Cd3MgSe4 (space group C2/m, #12) / PET-OMat-S (machine-learned potential) / lowest Γ-point phonon frequency excluding acoustic modes (imaginary reported as negative): 33.02 cm^-1
TaAs (space group I4_1md, #109) / PBEsol / lowest Γ-point phonon frequency excluding acoustic modes (imaginary reported as negative): 125.3 cm^-1
ZrMn2O6 (space group P-31m) / HSE06 (remark: not the ground state) / lowest Γ-point phonon frequency excluding acoustic modes (imaginary reported as negative): 200.4 cm^-1
Zn3Hg2MgS6 (space group P3m1, #156) / PBEsol / lowest Γ-point phonon frequency excluding acoustic modes (imaginary reported as negative): 21.11 cm^-1
W2MoTa (space group Fm-3m, #225) / SevenNet-0 (machine-learned potential) / lowest Γ-point phonon frequency excluding acoustic modes (imaginary reported as negative): 67.22 cm^-1
HgCd2S2Te (space group Imm2, #44) / Stillinger-Weber (force field) / lowest Γ-point phonon frequency excluding acoustic modes (imaginary reported as negative): 65.35 cm^-1
Mg2Zn2SnPbO8 (space group C2/m) / SevenNet-l3i5 (machine-learned potential) / lowest Γ-point phonon frequency excluding acoustic modes (imaginary reported as negative): 81.42 cm^-1
RuMn4Ta (space group F-43m, #216) / HSE06 / lowest Γ-point phonon frequency excluding acoustic modes (imaginary reported as negative): 154.2 cm^-1
BiMgAg (space group C2/m, #12) / PBEsol / lowest Γ-point phonon frequency excluding acoustic modes (imaginary reported as negative): 33.49 cm^-1
Pb4STe3 (space group C2/m, #12), -0.75% uniaxial strain along [010] / PBEsol / lowest Γ-point phonon frequency excluding acoustic modes (imaginary reported as negative): 37.31 cm^-1
PbZnTi2 (space group P4/mmm, #123) / PET-MAD-S 1.6 (machine-learned potential) / lowest Γ-point phonon frequency excluding acoustic modes (imaginary reported as negative): 117.1 cm^-1
ZnRu2W (space group Fm-3m, #225), at 5 GPa / r2SCAN / lowest Γ-point phonon frequency excluding acoustic modes (imaginary reported as negative): 147.6 cm^-1
Ni2BaSi (space group R-3m, #166) / HSE06 / lowest Γ-point phonon frequency excluding acoustic modes (imaginary reported as negative): 53.52 cm^-1
Zn2Mg2S3Te (space group P3m1, #156) / r2SCAN / lowest Γ-point phonon frequency excluding acoustic modes (imaginary reported as negative): 40.15 cm^-1 / directionally averaged lattice thermal conductivity κL at room temperature: 6.233 W m-1 K-1 / κph(300 K) perpendicular to the c axis: 7.313 W m-1 K-1 / κph ∥ c at room temperature: 4.073 W m-1 K-1 / Tr(κL)/3 at room temperature with zero isotopic mass variance: 6.439 W m-1 K-1
Mg4CdO5 (space group I-4m2, #119) / PBEsol / lowest Γ-point phonon frequency excluding acoustic modes (imaginary reported as negative): 76.19 cm^-1 / orientationally averaged electronic relative permittivity εr,∞: 3.599 / mean long-wavelength refractive index: 1.897 / birefringence (ne − no): -0.019
In2Te5(I) (space group Cc) / rVV10 / lowest Γ-point phonon frequency excluding acoustic modes (imaginary reported as negative): 17.02 cm^-1